| crystal | symmetry | case | functional | remark | result |
|---|---|---|---|---|---|
| rhombohedral CaY₃Rh₈ | R3m, rhombohedral | - | r²SCAN | - | V/N 17.6 Å3/atom |
| B2 PdCu | Pm3̄m, cubic | - | optB88-vdW | - | density of electronic states g(E) within roughly 0.2 eV on either side of the Fermi level 0.888 states/eV per atom; average vF 3.242 10⁵ m/s |
| triclinic Na₂B₂O₄(OH)₄·6H₂O | P1̄, triclinic | mobile electrons | HSE06+SOC | - | Seebeck coefficient at 600 K and a carrier concentration of 1e+18 cm⁻³ -678 uV/K; Seebeck coefficient at 600 K and a carrier concentration of 1e+19 cm⁻³ -480 uV/K; Seebeck coefficient at 600 K and a carrier concentration of 1e+20 cm⁻³ -284 uV/K; Seebeck coefficient at 600 K and a carrier concentration of 1e+21 cm⁻³ -106 uV/K |
| tetragonal Ti₈Sn | I4/mmm, tetragonal | point defect Cᵢ⁰, 27-atom cell | DFT-LDA | - | density of electronic states g(E) within roughly 0.4 eV on either side of the Fermi level 1.252 states/eV per atom |
| alpha-SrSiO3 | C2/c | Al on Si's site, site 8f at 0.12 0.46 0.25 | r2SCAN with HSE06 band edges | further charges may be stable | E_ZPL (electron capture, initial charge 0) 4.27 eV; reorganization energy for electron capture by the q = 0 defect 1.45 eV; average phonon energy ⟨ħω⟩ for electron trapping at a defect of charge 0 56 meV; S (Huang–Rhys, lower bound) for e⁻ capture at q = 0 25.7; classical electron capture barrier for charge state 0 1.37 eV; vertical emission energy for radiative electron capture by the 0 state 2.82 eV |
| xenotime-type scandium orthoarsenate | - | point defect Mo_As, in the growth that favours it most | r2SCAN with HSE06 band edges | - | ΔEf(q = +1) with the Fermi energy at the VBM -2.73 eV; ΔEf(q = 0) with the Fermi energy at the VBM 1.53 eV; ΔEf(q = -2) with the Fermi energy at the VBM 11.55 eV; ΔEf(q = -3) with the Fermi energy at the VBM 16.96 eV |
| orthorhombic Ag₄Au₃ | Immm, orthorhombic | - | revTPSS | - | net spin moment 0.00 μB per atom |
| trigonal CePu₂O₆ | P3̄m1, trigonal | - | r²SCAN | - | E_hull 3 meV per atom; cohesive energy (E_coh) 6.68 eV atom⁻¹; mass density 10.1 g/cm3; formation energy E_f calculated with spin–orbit coupling (SOC) -3.619 eV atom⁻¹ |
| orthorhombic La₂TiO₅ | - | carriers: electrons | HSE06 with spin-orbit coupling where it matters, over all directions | - | effective mass of electrons 2.47 m_e |
| orthorhombic ordered Cd₀.₅Zn₀.₅O | Cmmm, orthorhombic | point defect Fᵢ⁰, 32-atom cell, from the pure elements | SCAN | doubtful: it includes the strain energy of another functional's geometry | E_f -1.53 eV |
| Chevrel phase InMo6Se8 | R-3 | - | r²SCAN | - | bulk modulus 38 GPa |
| monoclinic RbLu(SO₄)₂ | P2/c, monoclinic | positive charge carriers (holes) | r2SCAN+SOC | The holes are so heavy that they may hop rather than move in bands, which the calculation assumes | Seebeck coefficient at 300 K and a carrier concentration of 1e+18 cm⁻³ 791 uV/K; Seebeck coefficient at 300 K and a carrier concentration of 1e+19 cm⁻³ 592 uV/K; Seebeck coefficient at 300 K and a carrier concentration of 1e+20 cm⁻³ 394 uV/K; Seebeck coefficient at 300 K and a carrier concentration of 1e+21 cm⁻³ 200 uV/K |
| orthorhombic PdTe₂Se₄ | Cmmm, orthorhombic | - | r2SCAN+rVV10 | - | EFG tensor eigenvalue Vzz for Te 13.2 ×10²¹ V/m²; ηQ(Te) 0.65 |
| monoclinic MgO₄ | P2/m, monoclinic | - | r2SCAN+D3(BJ) | - | ΔHf -0.76 eV atom⁻¹ |
| HoMnO3 | Pnma | - | r2SCAN+U | - | rms displacement u_rms of O along [100] at T = 298 K 0.077 Å; rms displacement of O along the b axis at 298 K 0.075 Å; rms displacement of O along c at 298 K 0.073 Å |
| orthorhombic Gd₂FeN₃ | Immm, orthorhombic | - | r²SCAN | - | V/N 13.1 Å3/atom |